First-principles data

LaAuCu2 [Amm2] by PBEsol → unit-cell volume 297.4 Å³, number of formula units Z 4
Sc2C [P-3m1] by PBEsol → unit-cell volume (3 atoms) 52.77 Å³, volume per atom 17.59 Å³
HgMoO4 [C2/c] by PET-OMat-S (machine-learned potential) → unit-cell volume 354.6 Å³, number of atoms in the cell 24, volume per atom 14.77 Å³
LiICl4 [P-1] by r2SCAN+rVV10 → unit-cell volume 147.5 Å³, number of formula units Z 1, volume per atom 24.58 Å³
NaBaPdF6 [C2] by r²SCAN → unit-cell volume 305.1 Å³, number of atoms in the cell 18
C14 ScRu2 by PBEsol → unit-cell volume (Z = 4) 190.1 Å³, volume per atom 15.85 Å³
TiOBr2 [Imm2] by r²SCAN → unit-cell volume (8 atoms) 184.6 Å³
ScPo [P63/mmc] by MS-B86bl (remark: doubtful: it relaxed to a cell whose proportions differ from the given one's by over 8%) → unit-cell volume (Z = 2) 112.1 Å³
K2SeBr6 [Fm-3m] by PET-OMat-S (machine-learned potential) → unit-cell volume 1228 Å³, number of atoms in the cell 36, volume per atom 34.12 Å³
Cs3HgZn2F9 [P-3m1] by r²SCAN → unit-cell volume (15 atoms) 242.7 Å³
BaSnS3 [C2/m] by r2SCAN+SOC → unit-cell volume 525.3 Å³, number of formula units Z 4
MoNb2N3 [Immm] by PBE → unit-cell volume 127.2 Å³, number of atoms in the cell 12
Sb4As2Se2S [C2/m] by PBEsol → unit-cell volume 464.7 Å³, number of formula units Z 2
CsBiSe2 [R3m] by r²SCAN → unit-cell volume (hexagonal axes, Z = 3) 412.4 Å³
LiCoAsO4 [C2] by r2SCAN+U → unit-cell volume (Z = 16) 1112 Å³
SrTiO3 [P63/mmc] by MACE-MPA-0+D3(BJ) (machine-learned potential) → unit-cell volume (Z = 6) 372.5 Å³, volume per atom 12.42 Å³
Cs2CoF5 [P4/mmm] by r2SCAN+U → unit-cell volume 171.9 Å³, number of atoms in the cell 8
MoPO5 [P4/n] by r²SCAN → unit-cell volume 163.1 Å³, number of formula units Z 2
Mg3Zn2CdTe6 [Cm] by PET-OMat-S (machine-learned potential) → unit-cell volume 794.5 Å³, number of formula units Z 2
Ca3SiO [Imma] by HISS → unit-cell volume 414.1 Å³, number of atoms in the cell 20
cerussite (PbCO3) [Pnma] by PBE → unit-cell volume (20 atoms) 281.9 Å³, volume per atom 14.09 Å³
HfZrN2 [P-6m2] by SCAN → unit-cell volume 46.77 Å³, number of atoms in the cell 4, volume per atom 11.69 Å³
NbW [Cmmm] by r²SCAN → unit-cell volume (Z = 2) 66.92 Å³
Sr2NiF6 [Cmce] by SevenNet-0 (machine-learned potential) → unit-cell volume 562.3 Å³, number of atoms in the cell 36